When Nb₅Ru₁₀AlB₄ (P4/m) is calculated with r²SCAN, the theoretical electronic band gap is 0.00 eV.

We ran HSE on 6H-SiC (+0.8% biaxial strain in the (0001) plane) and found that its theoretical E_g (direct) is 4.151 eV. Experiment gives unstrained SiC (3C, F-43m) a smallest direct gap of 6.0 eV (298 K).

We ran GGA-PBEsol on Zr₈FeCoZn₂ (I4/mmm) and found that its V/N is 18.6 Å^3/atom.

When K₂USb₂Se₆ (C2/m) is calculated with r2SCAN+rVV10, the barycentre of the filled part of the Sb 5s band referenced to the valence band edge E_v is -8.27 eV, the 5p-projected electron count per Sb site in the occupied bands is 2.3, the 4p-projected electron count per Se site in the occupied bands is 4.6 and the barycentre of the filled part of the Se 4p band referenced to the valence band edge E_v is -2.52 eV.

We ran r²SCAN on Ti₂V₂Pd (I4/mmm) and found that its bare plasma frequency ω_pl is 4.10 eV, its r.m.s. Fermi speed is 3.27 ×10⁵ m/s, its product of resistivity and mean free path is 9.84 ×10⁻¹⁶ Ω m², its lowest Drude plasma frequency is 2.53 eV, its Drude plasma energy (maximum over directions) is 4.70 eV and its resistivity scaling figure of merit ρλ for the best axis is 7.63 ×10⁻¹⁶ Ω m².

When AlB4NP4 (R3m) (at 20 GPa) is calculated with HSE, the theoretical electronic band gap is 0.00 eV.

We ran r2SCAN + spin-orbit coupling on MgHg₂Se₂S (Cmc2₁) (remark: The undoped crystal's own electrons and holes change the coefficient by 10 μV/K or more up to 10¹⁸ per cm³ at 900 K, and the second set's often at heavier doping and lower temperature too. Those values hang on the gap, and on giving electrons and holes the same relaxation time. r2SCAN usually makes a gap too narrow. HSE06 gives these bands a gap of 1.21 eV) and found that its a-axis Seebeck coefficient α_a (undoped, T = 600 K) is -505 uV/K, its a-axis Seebeck coefficient α_a (undoped, T = 900 K) is -356 uV/K, its undoped b-axis Seebeck coefficient at 600 K is -522 uV/K, its undoped b-axis Seebeck coefficient at 900 K is -348 uV/K, its intrinsic S_cc(600 K) is -557 uV/K and its intrinsic S_cc(900 K) is -364 uV/K.

We ran r2SCAN+rVV10 shifted to the HSE06 gap on Tl₂PbPo₂ (R-3m) and found that its theoretical absorption edge offset above E_g is 0.51 eV, its photon energy hν at the 10 per micron onset of direct absorption is 1.38 eV, its absorption coefficient at 589 nm from direct transitions is 140 per μm and its ideal solar conversion efficiency of a 0.5 micron thick PV cell without phonon-assisted absorption is 14.1 %.

We ran HSE on BiTi₄S₈ (C2) and found that its theoretical electronic band gap is 0.97 eV.

When CsLa₃F₁₀ (Fm-3m) is calculated with r²SCAN, the V/N is 17.0 Å^3/atom.

We ran r²SCAN on Y₂Ru₄IrB₄ (Fmmm) and found that its perceptual lightness L* is 71, its CIE a* is 2, its b* value is -2 and its CIELAB chroma is 3.

When a Ta substitutional on Mn in G-phase MnAl₁₂ (1 in 4) is calculated with SevenNet-l3i5 (machine-learned potential), the ΔE_sub is -0.02 eV.

When the S vacancy in ordered MgTe₀.₂₅Se₀.₅S₀.₂₅ (P-4m2) is calculated with HSE (remark: further charges may be stable), the (2+/0) level relative to the valence band maximum is 1.27 eV and the (2+/0) level's depth below the conduction band minimum is 1.60 eV.

When ZrVAl (Amm2) is calculated with r²SCAN, the bare plasma frequency ω_pl is 1.41 eV, the r.m.s. Fermi speed is 1.35 ×10⁵ m/s, the product of resistivity and mean free path is 36.5 ×10⁻¹⁶ Ω m², the lowest Drude plasma frequency is 1.18 eV, the Drude plasma energy (maximum over directions) is 1.73 eV and the resistivity scaling figure of merit ρλ for the best axis is 25.6 ×10⁻¹⁶ Ω m².

We ran HSE on SnW2O8 (P2/c) and found that its theoretical electronic band gap is 4.29 eV.

We ran r2SCAN+rVV10 on VTeS (R-3m) and found that its vertical distance between the top and bottom atoms of a layer is 3.17 angstrom, its interlayer spacing in the crystal is 6.43 angstrom and its closest atomic contact between neighboring layers is 3.48 angstrom.

We ran HSE on CsAg₂CeCl₆ (R3) and found that its net magnetic moment μ is 0.10 Bohr magnetons per atom.

When ordered Mg₀.₅Hg₀.₂₅Cd₀.₂₅Se (I-42m) is calculated with r2SCAN + spin-orbit coupling, the σ_aa/τ at zero doping and T = 900 K is 0.00075 ×10¹⁸ per Ω m s and the σ_cc/τ at zero doping and T = 900 K is 0.00063 ×10¹⁸ per Ω m s.

When Ba2MgAsP (Cmc21) is calculated with r2SCAN and r2SCAN+rVV10, the refractive index for light polarized along the a axis is 2.809, the refractive index n_b (E ∥ b) is 2.730 and the refractive index for polarisation parallel to the c-axis is 2.842.

We ran r²SCAN on Sn₃WO₆ (C2/c) and found that its rigidity modulus is 15 GPa and its Young's modulus E is 36 GPa.

When NpCr2Ge2 (Immm) is calculated with r²SCAN, the net magnetic moment μ is 0.00 Bohr magnetons per atom.

When H at an interstitial site in scheelite-type KIO₄ is calculated with r2SCAN with HSE06 band edges, the zero-phonon energy for hole capture at a centre of charge 0 is 2.79 eV, the E_rel (h⁺ capture at q = 0) is 1.61 eV, the average vibrational quantum for hole capture by a center of charge 0 is 40 meV, the Huang–Rhys factor S (lower bound, hole capture, q = 0) is 40.6, the classical barrier for nonradiative hole capture in charge state 0 is 0.22 eV and the photoluminescence peak energy for radiative recombination of a valence-band hole with the defect in charge state 0 is 1.18 eV.

When the (112) face of YCuP₂ (P4/nmm) (P-terminated, with Y beneath) is calculated with r²SCAN, the direction-averaged surface stress (tensile positive) is 1.5 N/m.

When Ba₈MgAu₄ (C2/m) is calculated with r²SCAN, the theoretical electronic band gap E_g with SOC included is 0.00 eV.